Computed values

Calculations on HfP2S6 (Fdd2, #43) with DFT-HSE06 yield a computed least direct gap of 3.36 eV, a computed band gap with spin-orbit coupling of 3.24 eV and a computed least direct gap with spin-orbit coupling of 3.32 eV. Calculations on Ge2TeSe (Pmc21, #26) with r2SCAN+rVV10 yield a computed least direct gap of 0.37 eV and a computed band gap with spin-orbit coupling of 0.23 eV. Calculations on Ba4PSe2Cl (P2/m, #10) with DFT-HSE06 yield a computed least direct gap of 1.25 eV and a computed band gap with spin-orbit coupling of 1.22 eV. Calculations on Ba3Np2VO9 (P-3m1, #164) with DFT-HSE06 yield a computed least direct gap of 0.84 eV. Calculations on Ba2MgS3 (Pnma, #62) with r2SCAN+rVV10 yield a computed least direct gap of 2.58 eV. With r2SCAN+rVV10, we obtain for K2In2SnSe6 (C2/m, #12) a computed least direct gap of 1.52 eV and a computed band gap with spin-orbit coupling of 1.37 eV. Calculations on SrCoF4 (I4/mcm, #140) with DFT-HSE06 yield a computed least direct gap of 4.98 eV. With DFT-HSE06, we obtain for C22H22CoN8O6S2 (P-1) a computed least direct gap of 3.60 eV. With DFT-HSE06, we obtain for Rb3SiH7 (P4/mbm, #127) a computed least direct gap of 4.17 eV and a computed band gap with spin-orbit coupling of 3.88 eV. With DFT-HSE06, we obtain for (NO2)BF4 (P21/c, #14) a computed least direct gap of 5.94 eV and a computed band gap with spin-orbit coupling of 5.93 eV. With PBE0, we obtain for CrF3 (R-3c, #167) a computed least direct gap of 6.02 eV. With DFT-r2SCAN, we obtain for K4PoO4 (P-1) a computed least direct gap of 2.32 eV and a computed band gap with spin-orbit coupling of 2.25 eV. With DFT-HSE06, we obtain for B2P2O7F2 (C2, #5) a computed least direct gap of 9.55 eV. Calculations on AgGaTeSe (I212121, #24) with DFT-HSE06 yield a computed least direct gap of 1.32 eV and a computed band gap with spin-orbit coupling of 1.13 eV. Calculations on Co4AmO8 (C2/m) with DFT-HSE06 yield a computed least direct gap of 0.73 eV. With DFT-HSE06, we obtain for Rb2Ga2As2O (C2/m, #12) a computed least direct gap of 1.85 eV and a computed band gap with spin-orbit coupling of 1.65 eV. Calculations on TlCu3S2 (C2/m) with DFT-HSE06 yield a computed least direct gap of 1.32 eV. With DFT-HSE06, we obtain for Ca2NbVO6 (P21/c, #14) a computed least direct gap of 2.43 eV. With r2SCAN+rVV10, we obtain for BaAuSbTe3 (P21/m, #11) a computed least direct gap of 0.58 eV and a computed band gap with spin-orbit coupling of 0.32 eV. With DFT-HSE06, we obtain for C15H18O3S (P21, #4) a computed least direct gap of 4.88 eV and a computed band gap with spin-orbit coupling of 4.81 eV. Calculations on AlI3Cl4 (Pmn21) with r2SCAN+rVV10 yield a computed least direct gap of 1.48 eV and a computed band gap with spin-orbit coupling of 1.35 eV. Calculations on InAlTe2 (R3m, #160) with DFT-HSE06 yield a computed least direct gap of 1.61 eV. Calculations on AgHfF6 (C2/m) with DFT-HSE06 yield a computed least direct gap of 2.90 eV and a computed band gap with spin-orbit coupling of 2.86 eV. Calculations on Ac2IrO6 (P21/c, #14) with DFT-HSE06 yield a computed least direct gap of 2.04 eV. With DFT-HSE06, we obtain for PbMgO3 (R3c) a computed least direct gap of 2.10 eV, a computed band gap with spin-orbit coupling of 2.07 eV and a computed least direct gap with spin-orbit coupling of 2.09 eV. Calculations on La3AsTe3 (I4132, #214) with DFT-HSE06 yield a computed least direct gap of 0.98 eV and a computed band gap with spin-orbit coupling of 0.73 eV. With DFT-HSE06, we obtain for Cs2GaVBr6 (Fm-3m, #225) a computed least direct gap of 1.73 eV. Calculations on BaSrAm2O6 (P21/m) with DFT-HSE06 yield a computed least direct gap of 2.69 eV. Calculations on Ca(BF4)2 (I-4m2, #119) with DFT-HSE06 yield a computed least direct gap of 11.02 eV. With DFT-HSE06, we obtain for SnSiSe4 (P-42c) a computed least direct gap of 1.30 eV, a computed band gap with spin-orbit coupling of 1.21 eV and a computed least direct gap with spin-orbit coupling of 1.25 eV. With DFT-HSE06, we obtain for ZnAu2F8 (P21/c) a computed least direct gap of 4.01 eV, a computed band gap with spin-orbit coupling of 3.86 eV and a computed least direct gap with spin-orbit coupling of 3.92 eV. With DFT-HSE06, we obtain for C16H12Br2N4O (Fdd2, #43) a computed least direct gap of 3.90 eV and a computed band gap with spin-orbit coupling of 3.78 eV.